When B1 HfC is calculated with DFT (PBE), the volume of the unit cell is 99.84 Å³, the number of atoms in the cell is 8 and the volume per atom is 12.48 Å³.

We ran PET-MAD-S 1.6 (machine-learned potential) on cubic AlF₃ and found that its cell volume V is 46.62 Å³ and its number of atoms in the cell is 4.

We ran r2SCAN+rVV10 on YSiTe3 (P21/c) and found that its unit cell volume (Z = 4) is 603.2 Å³.

When orthorhombic FeNi₈Ga₃ (Immm, No. 71) is calculated with r2SCAN meta-GGA, the volume of the conventional unit cell is 270.0 Å³ and the number of formula units Z is 2.

We ran r2SCANh on hexagonal NaNbO₂ (P6₃/mmc, No. 194) and found that its unit cell volume (8 atoms) is 86.40 Å³.

We ran r2SCAN+rVV10 on Ag2Cu2MgCdSi2Te8 (P1) and found that its cell volume V is 465.6 Å³ and its number of formula units Z is 1.

When beta-Cr₂N is calculated with DFT-LDA, the conventional cell volume is 82.36 Å³, the number of formula units Z is 3 and the volume per atom is 9.152 Å³.

When tetragonal FeIr₄Zn (P4/mmm, No. 123) is calculated with r2SCAN meta-GGA (remark: not the ground state; doubtful), the unit-cell volume (6 atoms) is 83.14 Å³.

We ran DFT (PBEsol) on rhombohedral ScAlO₃ (R3c, No. 161) and found that its unit cell volume (hexagonal axes) is 292.5 Å³, its number of atoms in the cell is 30 and its volume per atom is 9.752 Å³.

We ran EAM (force field) on orthorhombic NiPt₃Ag₅ (Imm2, No. 44) and found that its unit cell volume is 275.5 Å³ and its number of atoms in the cell is 18.

When anhydrite (CaSO₄) (Cmcm, No. 63) is calculated with DFT (PBEsol), the unit cell volume is 303.3 Å³ and the number of atoms in the cell is 24.

We ran PBE+U on cubic Gd₃Co₆Al₂ (Im3̄m, No. 229) and found that its unit cell volume (Z = 4) is 716.8 Å³.

We ran LAK on cubic Ru₂TiSi (Fm3̄m, No. 225) and found that its unit cell volume (Z = 4) is 217.4 Å³.

When orthorhombic CsNaCrO₃ (Cmcm, No. 63) is calculated with PBE+U, the cell volume is 384.2 Å³ and the number of formula units Z is 4.

When trigonal CuGa₂AlO₅ (P3m1, No. 156) is calculated with BEEF-vdW (remark: doubtful: it relaxed to a cell whose proportions differ from the given one's by over 8%), the unit cell volume (9 atoms) is 104.9 Å³.

When tetragonal Cd₄ZnO₅ (I4/m, No. 87) is calculated with DFT (PBE), the cell volume V is 260.2 Å³ and the number of formula units Z is 2.